DFT results

| Formula | Space group | Method | Remark | Result |
|---|---|---|---|---|
| Y2Ga4ScAlN8 | Amm2 | r²SCAN | - | unit cell volume 420.6 Å³; number of formula units Z 2 |
| Cd₃Na₈S₇ | Imm2, orthorhombic | r²SCAN | - | unit cell volume (Z = 2) 904.0 Å³ |
| Np₃O₁₀Rb₄ | I4/mmm, tetragonal | r²SCAN+U | - | unit cell volume 587.9 Å³; number of formula units Z 2 |
| GeKLaS₄ | P2₁, monoclinic | r²SCAN | - | unit cell volume (14 atoms) 378.8 Å³ |
| As₃GeMg₂PSn | P1, triclinic | PBEsol | - | unit cell volume 202.7 Å³; number of formula units Z 1; volume per atom 25.34 Å³ |
| Au₃La₄Si₃Zn₄ | Amm2, orthorhombic | r²SCAN | - | unit cell volume (Z = 2) 619.6 Å³ |
| VNi | P4/nmm | PET-OMat-S (machine-learned potential) | - | unit cell volume 48.16 Å³; number of atoms in the cell 4 |
| Al₃Ga₃InSb₇ | R3m, rhombohedral | LDA | - | unit cell volume (hexagonal axes) 1212 Å³; number of atoms in the cell 42; volume per atom 28.87 Å³ |
| As₃Co₄SbTi₄ | P-43m, cubic | MACE-MPA-0+D3(BJ) (machine-learned potential) | - | unit cell volume 181.1 Å³; number of formula units Z 1 |
| O₄RuV | Cmmm, orthorhombic | PBEsol | - | unit cell volume 118.8 Å³; number of formula units Z 2; volume per atom 9.898 Å³ |
| N₂SeTi₂ | P-3m1, trigonal | r²SCAN | - | unit cell volume (5 atoms) 64.37 Å³; volume per atom 12.87 Å³ |
| Pb4SnS5 | I4/mmm | r²SCAN+rVV10 | - | unit cell volume (Z = 2) 516.8 Å³ |
| cesium hexafluorotantalate(V) | R-3m, rhombohedral | PBE | - | unit cell volume (hexagonal axes, Z = 3) 500.2 Å³ |
| Ti4As3 | I-43d | PBEsol | - | unit cell volume (Z = 4) 437.6 Å³ |
| La₄PbSb₂ | I-42d, tetragonal | r²SCAN+rVV10 | - | unit cell volume 925.7 Å³; number of atoms in the cell 28 |
| alpha-lithium gallium oxide | - | LDA | - | unit cell volume (hexagonal axes) 104.8 Å³; number of formula units Z 3; volume per atom 8.736 Å³ |
| MgSiAs2 | Pna21 | r²SCAN+rVV10 | - | unit cell volume (16 atoms) 372.8 Å³ |
| NiRh₂Ta | P4/mmm, tetragonal | LDA | - | unit cell volume (Z = 1) 53.03 Å³ |
| germanium oxide | P2₁3, cubic | CHGNet 0.3.0 (machine-learned potential) | - | unit cell volume (24 atoms) 395.0 Å³; volume per atom 16.46 Å³ |
| Ru4Ni3 | I4/mmm | PBEsol | - | unit cell volume 170.6 Å³; number of formula units Z 2; volume per atom 12.18 Å³ |
| Mg2NaAlTe4 | I-42m | MACE-MPA-0 (machine-learned potential) | - | unit cell volume 557.5 Å³; number of atoms in the cell 16; volume per atom 34.84 Å³ |
| Ge₅Sn | I-4m2, tetragonal | GFN1-xTB (tight binding) | - | unit cell volume (12 atoms) 306.1 Å³ |
| NbSe₄W | P-6m2, hexagonal | GFN1-xTB (tight binding) | - | unit cell volume (Z = 1) 109.9 Å³ |
| Al2O3 | P-4m2 | rigid-ion Morse (force field) | - | unit cell volume (5 atoms) 51.37 Å³ |
| LaPt | Cmcm, orthorhombic | vdW-DF-cx | - | unit cell volume (Z = 4) 195.6 Å³ |
| Ga₂GeN₄Zn | I-4, tetragonal | HSE06 | - | unit cell volume 181.4 Å³; number of atoms in the cell 16 |
| MnNaSb | P4/nmm, tetragonal | r²SCAN | not the ground state | unit cell volume (6 atoms) 165.0 Å³ |
| BeCdSn2P4 | I-4 | r²SCAN | - | unit cell volume (16 atoms) 360.7 Å³ |
| AsC₂CdHf₄ | P-6m2, hexagonal | PBEsol | - | unit cell volume (Z = 1) 130.4 Å³ |
| MgO₁₆W₄Zn₃ | C2, monoclinic | r²SCAN | - | unit cell volume 528.6 Å³; number of formula units Z 2 |
| gallium vanadate | P2/c, monoclinic | r²SCAN | - | unit cell volume (Z = 2) 116.0 Å³ |
| zinc-blende gallium(III) arsenide | F-43m, cubic | r²SCAN | - | unit cell volume 182.0 Å³; number of atoms in the cell 8; volume per atom 22.75 Å³ |